YBiTe3 (Fddd), temperature: 600, bands: hse06, carriers: holes, doping: 19 by r2SCAN's bands fitted to HSE06's (with spin-orbit coupling) → electronic band gap used (HSE06 hybrid functional, spin-orbit effects included) 1.10 eV
GeAsSe (Pnna) by r2SCAN's bands fitted to HSE06's (with spin-orbit coupling) → electronic band gap used (HSE06 hybrid functional, spin-orbit effects included) 1.94 eV
ZnGeAsP (I212121) by r2SCAN's bands fitted to HSE06's (with spin-orbit coupling) → electronic band gap used (HSE06 hybrid functional, spin-orbit effects included) 1.59 eV
InGa12AlN14 (Pmc21) by r2SCAN's bands fitted to HSE06's (with spin-orbit coupling) → electronic band gap used (HSE06 hybrid functional, spin-orbit effects included) 2.96 eV